{"formula": "Ca2IrSb2", "sg": "C2/m, monoclinic", "xc": "r2SCAN+rVV10", "ρλ product along the least favorable axis [×10⁻¹⁶ Ω m²]": 55.1}
{"formula": "α-diniobium carbide", "sg": "Pnma, orthorhombic", "case": "at 600 kelvin", "xc": "DFT-r2SCAN", "force from third-order IFCs as % of that from second-order IFCs at classical thermal displacements": 16, "percentage contribution of four-phonon processes to the scattering of heat-carrying phonons": 17, "off-diagonal contribution to lattice thermal conductivity in percent": 0.00}
{"formula": "Co7O2(AsO6)(AsO4)", "sg": "Imma", "xc": "r2SCAN+U", "energy separation to the next valence band of the same spin [eV]": 0.05}
{"formula": "HfGeO4", "sg": "I41/a", "case": "V on Hf's site", "xc": "the study of a defect in DD-RSH-CAM (with r2SCAN's lattice and size correction)", "DD-RSH-CAM donor ionization energy [eV]": 6.58, "acceptor charge transition level (CTL) of the defect above EV in DD-RSH-CAM [eV]": 2.26, "depth of the deepest CTL from the closest band edge (DD-RSH-CAM functional) [eV]": 2.27}
{"formula": "La4In3Sn", "sg": "I4/mmm, tetragonal", "xc": "DFT-r2SCAN", "electric field gradient Vzz at La [×10²¹ V/m²]": 1.11, "asymmetry parameter η of the La EFG tensor": 0.32, "magnitude of CQ(La) [MHz]": 5.51, "highest zero-field quadrupole resonance frequency of the La nuclei [MHz]": 1.17, "electric field gradient Vzz at Sn [×10²¹ V/m²]": 0.46, "asymmetry parameter η of the Sn EFG tensor": 0.00}
{"formula": "LaAg2Si2", "sg": "I4/mmm", "xc": "DFT-r2SCAN", "remark": "metallic, and in good metals electrons carry most of the heat", "electron thermal conductivity ke at 300 K (WF law) [W/m·K]": 50, "B/G": 1.65, "longitudinal speed of sound [km/s]": 5.05, "speed of sound (transverse waves) [km/s]": 2.92, "mean sound velocity vm [km/s]": 3.25, "TD [K]": 357, "κph,min [W/m·K]": 0.83}
{"formula": "Pb2Zn4S5Se", "sg": "R3m", "xc": "DFT (LDA)", "electron band mass [m_e]": 0.74}
{"formula": "Ag2SbBS4", "sg": "Pmn21", "case": "(110) surface, ending in Sb over S", "xc": "DFT-r2SCAN", "outward shift δz of outer Sb atoms with respect to mid-slab [Å]": -0.18}
{"formula": "Co2ZnIn5", "sg": "P4_2/m, tetragonal", "xc": "DFT-r2SCAN", "ρλ product along the least favorable axis [×10⁻¹⁶ Ω m²]": 83.1, "transport spin polarization [%]": 99}
{"formula": "NaPdHg", "sg": "Imma", "xc": "DFT-r2SCAN", "Re εr at 633 nm wavelength": -8.5, "ε2 at 633 nm": 14}
{"formula": "Mg3AgGa12", "sg": "P4/mmm, tetragonal", "xc": "DFT-r2SCAN", "heat of formation [eV per atom]": 0.00}
{"formula": "LuMn2B6", "sg": "Immm, orthorhombic", "xc": "PBEsol+DMFT", "long-time d-shell moment in the paramagnet (maximum over sites) [μ_B]": 0.619, "largest instantaneous d-shell moment m_inst [μ_B]": 1.970, "quasiparticle mass renormalisation": 1.747}